Within r2SCAN with spin–orbit coupling, holes in FeAl3 (P42/mnm) (remark: The undoped crystal's own electrons and holes change the coefficient by 10 μV/K or more up to 10¹⁸ per cm³ at 300 K, up to 10¹⁹ at 600 K and up to 10²⁰ at 900 K, and the second set's often at heavier doping and lower temperature too. Those values hang on the gap, and on giving electrons and holes the same relaxation time. HSE06 gives these bands a gap of 0.65 eV) is found to have a Seebeck coefficient at 300 K (doping 1e+18 per cm³) of 469 μV/K, a Seebeck coefficient at 300 K (doping 1e+19 per cm³) of 304 μV/K, a Seebeck coefficient at 300 K (doping 1e+20 per cm³) of 126 μV/K and a Seebeck coefficient at 300 K (doping 1e+21 per cm³) of 32 μV/K.

Electrons as charge carriers in scandium orthoaluminate perovskite (No. 62) was studied in HSE06 with spin–orbit coupling, where its Seebeck coefficient at 300 K (doping 1e+18 per cm³) equals -720 μV/K, its Seebeck coefficient at 300 K (doping 1e+19 per cm³) equals -522 μV/K, its Seebeck coefficient at 300 K (doping 1e+20 per cm³) equals -324 μV/K and its Seebeck coefficient at 300 K (doping 1e+21 per cm³) equals -132 μV/K.